monoclinic CaY3Pt4Zn2 [C2, No. 5]; GGA-PBEsol; unit cell volume: 401.7 Å³; number of atoms in the cell: 20; volume per atom: 20.09 Å³
orthorhombic ZrUS2Se2 [Pmn21, No. 31]; MACE-MPA-0 (machine-learned potential); unit cell volume: 241.8 Å³; number of atoms in the cell: 12
cubic Li3Sn [Fm-3m, No. 225]; GGA-PBE; unit cell volume (Z = 4): 284.2 Å³
triclinic ordered Hf0.5Zr0.5SnSe4 [P-1, No. 2]; vdW-DF-C09; unit cell volume (12 atoms): 304.8 Å³
tetragonal Cr5Ir [P4/mmm, No. 123]; PET-OMat-S (machine-learned potential); unit cell volume (6 atoms): 72.69 Å³; volume per atom: 12.12 Å³
orthorhombic Si2N2O [Imm2, No. 44]; GGA-PBE; unit cell volume: 122.8 Å³; number of atoms in the cell: 10
Tl2BaCl4 [I4/mmm]; GGA-PBEsol; unit cell volume: 817.6 Å³; number of formula units Z: 4; volume per atom: 29.20 Å³
monoclinic NbCrW4CN5 [Pm, No. 6]; r²SCAN; unit cell volume (Z = 1): 122.2 Å³
Na6MnAs3P [P63mc]; GGA-PBE; unit cell volume: 536.8 Å³; number of formula units Z: 2
monoclinic CsCaBiF6 [P21/m, No. 11]; GGA-PBE; unit cell volume (Z = 2): 320.4 Å³; volume per atom: 17.80 Å³
InAl2P2N [P3m1]; PET-OMAD-S (machine-learned potential); unit cell volume (Z = 1): 111.3 Å³; volume per atom: 18.56 Å³
triclinic Cu20TaO12(AsO4)7 [P1, No. 1]; r²SCAN+U; unit cell volume (68 atoms): 792.9 Å³
monoclinic TaNbO5 [P21/m, No. 11]; GGA-PBEsol; unit cell volume: 193.6 Å³; number of formula units Z: 2
trigonal CV2 [P-3m1, No. 164]; TM (remark: doubtful: the cell isn't fully relaxed); unit cell volume: 32.18 Å³; number of formula units Z: 1
tetragonal BaNiS2 [P4/nmm, No. 129]; PET-OMat-S (machine-learned potential); unit cell volume (Z = 2): 175.9 Å³
Hf2AlC MAX phase [P63/mmc]; r²SCAN+SOC; unit cell volume: 132.0 Å³; number of formula units Z: 2